Computed values

trigonal VMo2S3Se3 (P3m1, trigonal) by PBEsol+DMFT => Sommerfeld coefficient 18.972 mJ/(mol K²)
Ti3GeO (Cmcm) by PBEsol+DMFT => Sommerfeld coefficient 7.815 mJ/(mol K²)
hexagonal Y3IrNi2Al3 intermetallic (P-62m, hexagonal) by PBEsol+DMFT => Sommerfeld coefficient 15.300 mJ/(mol K²)
tetragonal NbV4Mn5 intermetallic (P4/mmm, tetragonal), (110) face, film thickness 6.1 Å by PBEsol+DMFT => Sommerfeld coefficient 77.52 mJ/(mol K²)
tetragonal LiBa2RuO6 (lithium barium ruthenium oxide) (I4/mmm, tetragonal), fixed LiSr2RuO6 cell by PBEsol+DMFT => Sommerfeld coefficient 16.37 mJ/(mol K²)
Mg2Ni2Al (Immm), +6.75% shear strain between [001] and [100] by PBEsol+DMFT => Sommerfeld coefficient 6.085 mJ/(mol K²)
monoclinic Mn3CuFe6Al6 intermetallic (C2, monoclinic) by PBEsol+DMFT => Sommerfeld coefficient 69.57 mJ/(mol K²)
rutile vanadium(IV) oxide (VO2), P = 5 GPa by PBEsol+DMFT => Sommerfeld coefficient 18.138 mJ/(mol K²)
hexagonal Co2AsTe2 (P63/mmc, hexagonal), two-dimensional (2D) nanosheet, thickness of 2 layers by PBEsol+DMFT => Sommerfeld coefficient 7.225 mJ/(mol K²)
monoclinic Ti2Mg intermetallic (C2/m, monoclinic) by PBEsol+DMFT => Sommerfeld coefficient 5.829 mJ/(mol K²)
monoclinic VMoB2 (vanadium molybdenum boride) (Pm, monoclinic) by PBEsol+DMFT => Sommerfeld coefficient 5.272 mJ/(mol K²)
tetragonal V2CuAl intermetallic (I4/mmm, tetragonal) by PBEsol+DMFT => Sommerfeld coefficient 8.808 mJ/(mol K²)